CaZn3O4 [No. 38] / rigid-ion Morse (force field) / unit cell volume (16 atoms) 220.0 Å³ / volume per atom 13.75 Å³
PbSc2O4 [No. 63] / PBEsol / unit cell volume 357.3 Å³ / number of atoms in the cell 28
ScSiSe3 [No. 162] / r2SCAN / unit cell volume (10 atoms) 256.1 Å³
ordered CoNiGe0.5Si1.5 [No. 6] / PET-OMat-S (machine-learned potential) / unit cell volume 98.46 Å³ / number of atoms in the cell 8
AcGaO3 [No. 221] / r2SCAN / unit cell volume (Z = 1) 61.35 Å³
rock-salt ScN [Fm-3m] / LDA / unit cell volume 87.00 Å³ / number of atoms in the cell 8
ordered Hf0.5Ti0.5SSe [No. 12] / rVV10 / unit cell volume (12 atoms) 272.3 Å³ / volume per atom 22.69 Å³
RbInSe2 [C2/c] / r2SCAN+rVV10 / unit cell volume 2118 Å³ / number of formula units Z 16
AuAg2Cu3 [No. 42] / PBEsol / unit cell volume (Z = 4) 367.5 Å³ / volume per atom 15.31 Å³
Ti6AgGa [P-6m2] / PET-OMat-S (machine-learned potential) / unit cell volume 134.6 Å³ / number of atoms in the cell 8
GdZnSn2 [P4/nmm] / MACE-MPA-0 (machine-learned potential) / unit cell volume (8 atoms) 190.8 Å³
IrO2 [No. 164] / r2SCAN / unit cell volume 36.33 Å³ / number of atoms in the cell 3